crystal  symmetry  functional  remark  result
C6ON2S4F  Cmc2_1  r2SCAN+rVV10  -  energy above hull 339 meV/atom; cohesive energy 5.13 eV/atom; density 2.28 g/cm³
BaTm2Te4  Pnma  r2SCAN+rVV10  4f levels left out  energy above hull 0.0 meV/atom; density 6.83 g/cm³; formation energy with spin-orbit coupling -1.798 eV/atom
BiSF  P6_3/mmc  r2SCAN  -  energy above hull 37 meV/atom; cohesive energy 3.40 eV/atom; density 6.63 g/cm³; formation energy with spin-orbit coupling -1.213 eV/atom
PbGaCl3  C2/m  r2SCAN+rVV10  -  energy above hull 106 meV/atom; cohesive energy 3.16 eV/atom; density 4.38 g/cm³; formation energy with spin-orbit coupling -1.085 eV/atom
MgMoO4  Cmcm  r2SCAN  -  energy above hull 8 meV/atom; cohesive energy 5.60 eV/atom; density 3.90 g/cm³
ZnMnCr4S8  F-43m  r2SCAN  -  energy above hull 1 meV/atom; cohesive energy 4.11 eV/atom; density 3.83 g/cm³
RbAcSn2Br8  P-1  r2SCAN+rVV10  -  energy above hull 109 meV/atom; cohesive energy 3.42 eV/atom; density 4.32 g/cm³; formation energy with spin-orbit coupling -1.455 eV/atom
Cs8Au4HBr3  R-3m  r2SCAN+rVV10  -  energy above hull 84 meV/atom; cohesive energy 2.65 eV/atom; density 4.83 g/cm³; formation energy with spin-orbit coupling -0.853 eV/atom
LiBaBiSe3  P2_1/m  r2SCAN+rVV10  -  energy above hull 18 meV/atom; cohesive energy 3.76 eV/atom; density 5.76 g/cm³; formation energy with spin-orbit coupling -1.291 eV/atom
CsCuHfSe2S  Cmcm  r2SCAN+rVV10  -  energy above hull 0.0 meV/atom; cohesive energy 4.73 eV/atom; density 6.29 g/cm³; formation energy with spin-orbit coupling -1.383 eV/atom
Pb2CrUO6  C2/m  r2SCAN+U  -  energy above hull 32 meV/atom; density 9.65 g/cm³
Tb7RhI12  R-3  r2SCAN+rVV10  4f levels left out  energy above hull 0.0 meV/atom; density 6.16 g/cm³; formation energy with spin-orbit coupling -1.446 eV/atom
Cs2K12Se7  P-6  r2SCAN+rVV10  -  energy above hull 15 meV/atom; cohesive energy 2.79 eV/atom; density 2.89 g/cm³
Ac2MgNbO6  P21/c  r2SCAN  -  energy above hull 25 meV/atom; cohesive energy 6.55 eV/atom; density 8.26 g/cm³; formation energy with spin-orbit coupling -3.322 eV/atom
NaBa2Cu3S5  C2/m  r2SCAN  -  energy above hull 34 meV/atom; cohesive energy 4.07 eV/atom; density 4.59 g/cm³
BiAlBr6  P-1  r2SCAN+rVV10  -  energy above hull 1 meV/atom; cohesive energy 2.93 eV/atom; density 4.57 g/cm³; formation energy with spin-orbit coupling -0.985 eV/atom